| formula | symmetry | case | method | remark | result |
|---|---|---|---|---|---|
| La3Mg4Ni4 | Immm | - | r²SCAN | - | average volume of lanthanum atoms by Bader partitioning 24.1 Å3; average volume of magnesium atoms by Bader partitioning 8.3 Å3; average volume of nickel atoms by Bader partitioning 31.4 Å3 |
| calcite-type VBO3 | R-3c | - | PBEsol+U | - | vibrational frequency with the highest IR intensity 1202 cm-1; intensity of the strongest IR band 2858 km/mol; summed IR intensity ΣI_IR 5014 km/mol; largest ω_LO among the polar modes 1336 cm-1 |
| hexagonal VAl2 | P6/mmm, No. 191 | - | SevenNet-l3i5 (machine-learned potential) | - | softest optical mode frequency at q = 0 (negative if unstable) -85.22 cm-1 |
| rhombohedral BaScB2O6 | R-3, No. 148 | neutral antisite Sc on the Ba sublattice, 40-atom supercell, referenced to the pure elements | SevenNet-0 (machine-learned potential) | - | energy of formation -0.42 eV |
| monoclinic Y3IrCu3 | C2/m, No. 12 | - | r²SCAN | - | lightness in the CIE L*a*b* color space 79; colour parameter a* 0.00; CIELAB b* (+ yellow, − blue) 5; colour coordinate C* (CIELAB) 5 |
| Rh (111)–ZnGa2O4 (001) interface | - | - | r2SCAN+rVV10 | - | interfacial distance 1.74 angstrom |
| cubic Ca8Rh4B | Fd-3m, No. 227 | - | r²SCAN | - | magnetization M 0.02 μB/atom |
| CaB2O4 | Pbcn | at 300 K | r²SCAN | - | frequency at which the normalised accumulated lattice thermal conductivity reaches 90% 801 cm-1 |
| P63/mmc MnSb(10-11) on P21/m Pt6Si5(001) | - | - | r2SCAN+rVV10 | - | work of separation W_sep 2.24 J m⁻²; closest atomic contact across the interface 2.49 angstrom; contact potential difference Φ(MnSb) − Φ(Pt6Si5) -1.61 eV |
| hexagonal Ta2MnSi3 | P63/mmc, No. 194 | - | r²SCAN | - | closest Mn–Si contact distance 2.38 angstrom; smallest tantalum–tantalum separation d_min 2.76 angstrom |
| tetragonal Ti2NiAl | P4/mmm, No. 123 | - | r²SCAN | - | D(E_F) 0.61 per eV per atom |
| cubic CuO2 | Pa-3, No. 205 | - | r2SCAN+U | - | ΔH_f -0.15 eV per atom |
| cubic Pb2SmAl3O8 | Pn-3m, No. 224 | - | r2SCAN shifted to the HSE06 gap | 4f levels left out | static refractive index n(0) 1.90; high-frequency dielectric constant 3.60; optical constant n at 589 nm 1.94; V-number 28; direct absorption onset at α = 1 μm⁻¹ 4.45 eV; calculated absorption onset relative to the band gap 0.38 eV |
| Mg2Te3 | C2/c | - | r2SCAN+rVV10 | - | formation energy relative to the convex hull 84 meV/atom; cohesive energy per atom 2.99 eV per atom; ρ 4.96 g cm⁻³; energy of formation including the spin-orbit interaction -0.749 eV per atom |
| SiB3C16 glass (density 2.049 g/cm³) | - | - | r2SCAN+rVV10 | a learned potential made the glass; this method failed its lab check; its conductivities tend to be low | AF thermal conductivity at 100 K 0.441 W/(m K); AF thermal conductivity at 150 K 0.774 W/(m K); AF thermal conductivity at 200 K 1.09 W/(m K); AF thermal conductivity at 250 K 1.36 W/(m K); AF thermal conductivity at 400 K 1.93 W/(m K); AF thermal conductivity at 500 K 2.15 W/(m K) |
| orthorhombic Ag2HgSiS4 | Pmn21, No. 31 | - | r²SCAN | - | high-frequency dielectric constant 6.65; ionic dielectric constant 6.45; index of refraction (n) 2.58; optical anisotropy Δn 0.125; reflectance R (hν < E_g) 0.195; α_el 27.9 Å³ per formula unit |
| akimotoite (MgSiO3) | - | (10-11) slab, terminated by O over Si, from the bulk band edges | r²SCAN | - | surface electron affinity (EA) 1.90 eV |
| tetragonal MgSc2Ru | P4/mmm, No. 123 | - | LDA | without LO-TO splitting | highest Γ-point phonon frequency 288 cm-1 |
| trigonal Sr2N | P-3m1, No. 164 | - | r2SCAN+rVV10 | - | average volume of strontium atoms by Bader partitioning 32.9 Å3; average volume of nitrogen atoms by Bader partitioning 22.3 Å3 |
| Cu2WS4 | P-42c | - | r2SCANh | - | calculated smallest direct gap 2.35 eV; ρ 4.56 g cm⁻³; formation energy with respect to competing phases 2 meV/atom |
| amorphous Ge26Se65Te9 | - | - | r2SCAN with HSE06's shift | a learned potential made the glass | index of refraction (n) for 1550 nm light 2.583 |
| cubic Zn8Se7S | F-43m, No. 216 | - | r²SCAN | without LO-TO splitting | highest Γ-point phonon frequency 278 cm-1 |
| trigonal ZrTi2Se6 | P-31m, No. 162 | - | LDA | doubtful: it includes the strain energy of another functional's geometry | ΔH_f -1.19 eV per atom |
| orthorhombic Y3AlO6 | Cmc21, No. 36 | - | Boltzmann equation in r2SCAN | - | fractional contribution of intermode tunnelling to κ_ph at T = 300 K from the phonon Boltzmann equation in r2SCAN 8.48 %; mean ratio of phonon line width to phonon frequency at 300 K (DFT-BTE, r2SCAN) 1.81 % |
| orthorhombic ZrTi4N6 | Cmcm, No. 63 | - | PBEsol | - | phonon energy at which the cumulative resistivity at 77 K reaches 50% of its total 18 meV |
| rhombohedral CaY2Ir9 | R-3m, No. 166 | - | r²SCAN | - | D(E_F) 0.87 per eV per atom |
| RbZnP | P63/mmc | - | TM | - | average volume per atom 25.4 A^3/atom |
| CaLa2MgO | P4/mmm | - | r2SCAN+rVV10 | - | average QTAIM charge of Ca 1.18 e; average QTAIM charge of La 0.73 e; average QTAIM charge of Mg -1.13 e; average QTAIM charge of O -1.50 e |
| (10-10)-oriented trigonal Cr5Te6 surface | P-31m, No. 162 | - | r²SCAN | - | surface formation energy 0.49 J m⁻² |
| orthorhombic Gd2W2O9 | Cmcm, No. 63 | - | r²SCAN | - | average QTAIM charge of Gd 2.22 e; average QTAIM charge of W 3.16 e; average QTAIM charge of O -1.20 e |
| monoclinic Li4HfRuO6 | C2, No. 5 | - | r2SCAN shifted to the HSE06 gap | - | static refractive index n(0) 2.10; high-frequency dielectric constant 4.41; optical constant n at 589 nm 2.29; long-wavelength birefringence 0.171; birefringence (λ = 589 nm) 0.497; direct absorption onset at α = 1 μm⁻¹ 1.96 eV |
| rhombohedral Ba6Sc2W3O18 | R-3m, No. 166 | - | r²SCAN | - | bulk modulus B_0 126 GPa |